1. alpha-quartz SiO$_{2}$ in P3$_{2}$21, S–Zr complex (S$_{\mathrm{O}}$–Zr$_{\mathrm{Si}}$): HSE06 (+/0) CTL above the VBM 2.22 eV, donor ionization energy (+/0) 5.57 eV, acceptor ionization energy (0/-) 7.06 eV, (0/-) CTL below the CBM 0.73 eV
2. monoclinic MgPb$_{4}$TeS$_{3}$Se in Cm: PET-OMAD-S (machine-learned potential) average volume per atom 26.2 Å3/atom
3. SrLa2O4 in Cmcm: r²SCAN (remark: has imaginary modes) largest imaginary phonon frequency -34 cm-1, frequency of the highest phonon mode 529 cm-1, frequency of the uppermost LO branch as q → 0 529 cm-1
4. monoclinic Mn$_{8}$O$_{13}$F$_{3}$ in Pm: r2SCAN+U hole eff. mass (b direction) 0.81 m₀, hole eff. mass (a direction) 13 m₀
5. orthorhombic Sr$_{3}$Mg$_{2}$Sn$_{9}$ in Immm: r²SCAN optical dielectric constant (real part, 633 nm) -5.4, imaginary dielectric function ε$_{2}$(633 nm) 22
6. double perovskite Sr$_{2}$MnUO$_{6}$: r2SCAN+U average on-site harmonic force constant for strontium 105 N/m, average on-site harmonic force constant for manganese 129 N/m, average on-site harmonic force constant for uranium 672 N/m, average on-site harmonic force constant for oxygen 140 N/m
7. cubic TiW(111) [bcc (111)] on top of tetragonal MgSiAs$_{2}$(100): r2SCAN+rVV10 (remark: this method failed a lab check: work of separation) work of separation W$_{sep}$ 3.45 J m⁻²
8. BaBe2N2 in I4/mcm: r2SCAN+rVV10 computed E$_{gap}$ 1.57 eV